{"formula": "SbSAt", "sg": "P2_1/m", "xc": "LDA+SOC", "unit cell volume (Z = 2) [Å³]": 194.4}
{"formula": "CdHgSSe", "sg": "P3m1", "xc": "Stillinger-Weber (force field)", "unit cell volume [Å³]": 211.2, "number of atoms in the cell": 8}
{"formula": "PdAs2", "sg": "Pa-3", "xc": "PBEsol", "cell volume (12 atoms) [Å³]": 214.7}
{"formula": "Pb2SrS3", "sg": "P-3m1", "xc": "PBEsol", "volume of the unit cell [Å³]": 157.0, "number of formula units Z": 1, "volume per atom [Å³]": 26.17}
{"formula": "RhCa8", "sg": "Fm-3m", "xc": "HISS", "unit-cell volume [Å³]": 1460, "number of atoms in the cell": 36}
{"formula": "CdAs", "sg": "F-43m", "xc": "PBE", "unit cell volume (Z = 4) [Å³]": 229.2, "volume per atom [Å³]": 28.66}
{"formula": "LiLaRu2O6", "sg": "P4/mmm", "xc": "PBE", "unit cell volume [Å³]": 120.8, "number of atoms in the cell": 10}
{"formula": "Mn6SnGe", "sg": "P4/mmm", "xc": "SevenNet-l3i5 (machine-learned potential)", "remark": "not the ground state", "volume of the unit cell (8 atoms) [Å³]": 108.3}
{"formula": "L11 PtCu", "sg": "R-3m", "xc": "WC", "volume of the unit cell (hexagonal axes) [Å³]": 81.36, "number of atoms in the cell": 6}
{"formula": "In3ScGa2N6", "sg": "C2", "xc": "PET-MAD-S 1.6 (machine-learned potential)", "unit-cell volume (Z = 2) [Å³]": 271.7}
{"formula": "Mg4PtAu3Sb4", "sg": "P-43m", "xc": "PBEsol", "cell volume (Z = 1) [Å³]": 261.9, "volume per atom [Å³]": 21.82}
{"formula": "Ac2MgN2I2", "sg": "I4/mmm", "xc": "r²SCAN+rVV10", "unit-cell volume (Z = 2) [Å³]": 356.2}
{"formula": "Pt2AuIn", "sg": "P4/mmm", "xc": "HISS", "cell volume [Å³]": 66.16, "number of atoms in the cell": 4}
{"formula": "Au6MgAl", "sg": "Fm-3m", "xc": "WC", "unit cell volume [Å³]": 543.3, "number of atoms in the cell": 32}
{"formula": "Mg4ZnO5", "sg": "I4/m", "xc": "r²SCAN+rVV10", "conventional cell volume [Å³]": 186.2, "number of formula units Z": 2}
{"formula": "HgCs2S2O6", "sg": "R-3m", "xc": "MACE-MPA-0+D3(BJ) (machine-learned potential)", "unit cell volume (hexagonal axes, 33 atoms) [Å³]": 616.7}
{"formula": "SrBaPH", "sg": "P2_1/c", "xc": "r²SCAN+rVV10", "unit-cell volume [Å³]": 431.4, "number of atoms in the cell": 16}
{"formula": "HgCl", "sg": "I4/mmm", "xc": "r²SCAN+D3", "unit cell volume [Å³]": 217.7, "number of atoms in the cell": 8}
{"formula": "Bi2SnZn", "sg": "R3m", "xc": "PET-OMat-S (machine-learned potential)", "cell volume V (hexagonal axes, 12 atoms) [Å³]": 433.8}
{"formula": "Hg2Pb3Se3Te2", "sg": "Cm", "xc": "PBEsol", "conventional cell volume [Å³]": 569.3, "number of atoms in the cell": 20}
{"formula": "PdCoTiZr", "sg": "P4mm", "xc": "r2SCAN", "unit cell volume [Å³]": 62.10, "number of formula units Z": 1}
{"formula": "Hf2RuCu", "sg": "P4/mmm", "xc": "LDA", "unit-cell volume [Å³]": 63.95, "number of formula units Z": 1, "volume per atom [Å³]": 15.99}
{"formula": "2H-GaAgO2", "sg": "P6_3/mmc", "xc": "PBEsol+D3", "unit cell volume (Z = 2) [Å³]": 95.05}
{"formula": "LaIrSi", "sg": "P21/c", "xc": "r2SCAN", "unit cell volume (12 atoms) [Å³]": 261.2}
{"formula": "GaYb2Ge2", "sg": "P4/mbm", "xc": "r2SCAN", "conventional cell volume (Z = 2) [Å³]": 211.5}
{"formula": "WTlCsCl6", "sg": "P312", "xc": "r²SCAN+U+rVV10", "volume of the conventional unit cell [Å³]": 319.9, "number of atoms in the cell": 9}
{"formula": "osbornite (TiN)", "xc": "LDA", "unit cell volume [Å³]": 73.07, "number of formula units Z": 4}
{"formula": "Pd2Zr2Hf", "sg": "P4/mbm", "xc": "r2SCAN", "volume of the conventional unit cell [Å³]": 196.2, "number of atoms in the cell": 10, "volume per atom [Å³]": 19.62}
{"formula": "RhGa7O11F2", "sg": "C2/m", "xc": "r²SCAN+rVV10", "volume of the unit cell (84 atoms) [Å³]": 892.1, "volume per atom [Å³]": 10.62}
{"formula": "VRuTe3", "sg": "P2_1/m", "xc": "r²SCAN+rVV10", "unit cell volume [Å³]": 253.7, "number of formula units Z": 2}
{"formula": "Ti2ZrHfS8", "sg": "C2/m", "xc": "PET-OMAD-S (machine-learned potential)", "volume of the unit cell [Å³]": 489.7, "number of atoms in the cell": 24}
{"formula": "Sr4IrO6", "sg": "R-3c", "xc": "r2SCAN", "unit cell volume (hexagonal axes) [Å³]": 977.5, "number of atoms in the cell": 66, "volume per atom [Å³]": 14.81}